First-principles data

Al2 Ca1 O4 (P21/m), calcium self-interstitial (Ca_i) by HSE06 (remark: further charges may be stable) => (2+/+) thermodynamic transition level above the valence band edge 6.04 eV, (2+/+) thermodynamic transition level below the conduction band edge 0.84 eV, (+/0) thermodynamic transition level above the valence band edge 6.24 eV, (+/0) thermodynamic transition level below the conduction band edge 0.65 eV
Ba1 Hf1 N2 (P4/nmm), vacant nitrogen site (VN), Wyckoff position 2c at (0.25, 0.25, 0.68) by r2SCAN with HSE06 band edges (remark: further charges may be stable) => (2+/+) thermodynamic transition level above the valence band edge 1.05 eV, (2+/+) thermodynamic transition level below the conduction band edge 1.24 eV, (+/0) thermodynamic transition level above the valence band edge 2.28 eV, (+/0) thermodynamic transition level below the conduction band edge 0.01 eV
wurtzite BeO (P63mc), boron–boron defect pair (BBe–BBe) by PBE0 (remark: the host may rearrange around B_Be–B_Be(-4); B_Be–B_Be(-4) may not be converged; B_Be–B_Be(-6) has rearranged away from the named sites; some electrons of B_Be–B_Be(-6) may be the host's own; B_Be–B_Be(-6) may not be converged) => (4-/6-) thermodynamic transition level above the valence band edge 9.37 eV
scheelite-type HfGeO4, germanium-on-hafnium antisite (GeHf) by r2SCAN with HSE06 band edges (remark: further charges may be stable) => (0/2-) thermodynamic transition level above the valence band edge 3.77 eV, (0/2-) thermodynamic transition level below the conduction band edge 2.44 eV
amorphous Ga2O3, O vacancy, mean over sites by HSE06 (remark: this method failed its lab check; a learned potential made the glass) => (2+/+) thermodynamic transition level above the valence band edge 3.61 eV, (2+/+) thermodynamic transition level below the conduction band edge 0.14 eV, (+/0) thermodynamic transition level above the valence band edge 2.46 eV, (+/0) thermodynamic transition level below the conduction band edge 1.29 eV, (2+/0) thermodynamic transition level above the valence band edge 3.04 eV, (2+/0) thermodynamic transition level below the conduction band edge 0.71 eV
Cd1 Mg5 O6 (C2/m), cobalt substitutional on magnesium (CoMg), on the 2a site, fractional coordinates 0, 0, 0 by HSE06 => (2+/+) thermodynamic transition level above the valence band edge 0.15 eV, (2+/+) thermodynamic transition level below the conduction band edge 4.40 eV, (+/0) thermodynamic transition level above the valence band edge 1.12 eV, (+/0) thermodynamic transition level below the conduction band edge 3.43 eV, (0/-) thermodynamic transition level above the valence band edge 4.44 eV, (0/-) thermodynamic transition level below the conduction band edge 0.11 eV
Ca1 Mo1 O6 Sr2 (P21/c), cobalt substitutional on molybdenum (CoMo) by HSE06 => (+/0) thermodynamic transition level above the valence band edge 0.75 eV, (+/0) thermodynamic transition level below the conduction band edge 3.03 eV, (0/-) thermodynamic transition level above the valence band edge 0.91 eV, (0/-) thermodynamic transition level below the conduction band edge 2.87 eV, (-/2-) thermodynamic transition level above the valence band edge 1.70 eV, (-/2-) thermodynamic transition level below the conduction band edge 2.09 eV
two-layer pseudowollastonite (CaSiO3) (C2/c), dysprosium substitutional on calcium (DyCa), at (0.09, 0.24, 0.5), Wyckoff 8f by r2SCAN with HSE06 band edges (remark: 4f levels left out) => (+/-) thermodynamic transition level above the valence band edge 5.70 eV, (+/-) thermodynamic transition level below the conduction band edge 0.84 eV
Ba1 Ga2 Se4 (Cccm), selenium-on-gallium antisite (SeGa) by DD-RSH-CAM => (3+/+) thermodynamic transition level above the valence band edge 0.46 eV, (3+/+) thermodynamic transition level below the conduction band edge 2.98 eV, (+/0) thermodynamic transition level above the valence band edge 1.42 eV, (+/0) thermodynamic transition level below the conduction band edge 2.03 eV, (0/-) thermodynamic transition level above the valence band edge 1.81 eV, (0/-) thermodynamic transition level below the conduction band edge 1.63 eV
diamond cubic Si (Fd-3m), nickel–aluminum defect pair (Ni_i–Al_Si) by HSE06 (remark: at or just beyond a band edge in HSE06) => (+/0) thermodynamic transition level above the valence band edge -0.01 eV, (+/0) thermodynamic transition level below the conduction band edge 1.15 eV
Cu1 La3 Se7 Si1 (P63), fluorine substitutional on selenium (FSe), Wyckoff position 6c at (0.11, 0.58, 0.73) by r2SCAN+rVV10 with HSE06 band edges => (+/-) thermodynamic transition level above the valence band edge 1.74 eV, (+/-) thermodynamic transition level below the conduction band edge 0.54 eV
Ag2BeGeS4 (I-4), Ge on S's site by HSE06 => (2+/+) thermodynamic transition level above the valence band edge 0.21 eV, (2+/+) thermodynamic transition level below the conduction band edge 2.45 eV, (+/0) thermodynamic transition level above the valence band edge 0.88 eV, (+/0) thermodynamic transition level below the conduction band edge 1.78 eV, (0/-) thermodynamic transition level above the valence band edge 1.69 eV, (0/-) thermodynamic transition level below the conduction band edge 0.97 eV
Mg3MoN4 (Pmn21), O on N's site, site 4b at 0.23 0.68 0.6 by r2SCAN with HSE06 band edges (remark: further charges may be stable) => (+/0) thermodynamic transition level above the valence band edge 3.32 eV, (+/0) thermodynamic transition level below the conduction band edge 0.94 eV
InGaZnO4 (P2/m), N on O's site next to a vacancy of In, an ordered alloy by r²SCAN (remark: N_O–v_In(+2) may not be converged) => (2+/+) thermodynamic transition level above the valence band edge 1.18 eV
PbSb2O6-type CaSb2O6 (P-31m), calcium-on-antimony antisite (CaSb) by HSE06 => (2-/3-) thermodynamic transition level above the valence band edge 2.82 eV, (2-/3-) thermodynamic transition level below the conduction band edge 1.96 eV
LiCa2C3H (P4/mbm), P on C's site, site 4g at 0.36 0.86 0 by r2SCAN with HSE06 band edges => (+/-) thermodynamic transition level above the valence band edge 0.79 eV, (+/-) thermodynamic transition level below the conduction band edge 1.21 eV
wurtzite GaN, tungsten substitutional on gallium (WGa) by r2SCAN with HSE06 band edges (remark: further charges may be stable) => (3+/2+) thermodynamic transition level above the valence band edge 1.50 eV, (3+/2+) thermodynamic transition level below the conduction band edge 1.70 eV
BiSb3Te6 (R-3m), N on Te's site, site 18h at 0.16 0.84 0.12 by HSE06 => (0/-) thermodynamic transition level above the valence band edge 0.00 eV, (0/-) thermodynamic transition level below the conduction band edge 0.52 eV
Ba1 O5 Pt1 Sm2 (P4/mbm), platinum-on-barium antisite (PtBa) by HSE06 (remark: further charges may be stable; 4f levels left out) => (+/-) thermodynamic transition level above the valence band edge 0.77 eV, (+/-) thermodynamic transition level below the conduction band edge 3.13 eV, (-/2-) thermodynamic transition level above the valence band edge 2.25 eV, (-/2-) thermodynamic transition level below the conduction band edge 1.65 eV
rutile SnO2 (P42/mnm), Ga on Sn's site by PBE0 => (+/0) thermodynamic transition level above the valence band edge 0.75 eV, (0/-) thermodynamic transition level above the valence band edge 1.08 eV
GaAl4P5 (Imm2), C on P's site, site 4d at 0 0.3 0.75 by r2SCAN with HSE06 band edges => (0/-) thermodynamic transition level above the valence band edge 0.07 eV, (0/-) thermodynamic transition level below the conduction band edge 2.20 eV
a-Al25Hf12.5O62.5, fluorine substitutional on oxygen (FO), averaged over sites by HSE06 (remark: this method failed its lab check; a learned potential made the glass) => (0/-) thermodynamic transition level above the valence band edge 4.63 eV, (0/-) thermodynamic transition level below the conduction band edge 1.10 eV
a-Al18.18O63.64Zr18.18, magnesium substitutional on aluminum (MgAl), averaged over sites by r²SCAN (remark: the same calculation in HSE06 failed its lab check; a learned potential made the glass) => (0/-) thermodynamic transition level above the valence band edge 0.32 eV
Ag1 F1 S1 Sr1 (P4/nmm), vacant silver site (VAg) by r2SCAN with HSE06 band edges (remark: The perfect crystal gains by a distortion that a defect or a carrier set off in another calculation, so it is probably unstable at 0 K, and these numbers are for the undistorted form) => (0/-) thermodynamic transition level above the valence band edge 0.05 eV, (0/-) thermodynamic transition level below the conduction band edge 2.27 eV